Simulation summary

In4GaPAs4 [Imm2] was studied in DFT-LDA, where its unit cell volume equals 518.7 Å³ and its number of atoms in the cell equals 20.
La5Nb2O12 [No. 12] was studied in GGA-PBEsol, where its unit cell volume equals 578.2 Å³, its number of formula units Z equals 2 and its volume per atom equals 15.21 Å³.
Within r²SCAN, Co2ZrGe [No. 225] is found to have a unit cell volume (16 atoms) of 219.8 Å³ and a volume per atom of 13.74 Å³.
InGaN2 [No. 8] was studied in PET-OMAD-S (machine-learned potential), where its unit cell volume equals 319.3 Å³ and its number of formula units Z equals 6.
Within HSE, Au3Pd [No. 194] is found to have a unit cell volume of 135.2 Å³, a number of formula units Z of 2 and a volume per atom of 16.90 Å³.
Within r²SCAN, Ti2NbTe4 [No. 12] is found to have a unit cell volume of 351.7 Å³ and a number of formula units Z of 2.
RuB3 [No. 11] was studied in r²SCAN, where its unit cell volume equals 67.12 Å³ and its number of atoms in the cell equals 8.
Within r²SCAN, Gd3GaO6 [Cmc21] is found to have a unit cell volume (40 atoms) of 554.4 Å³.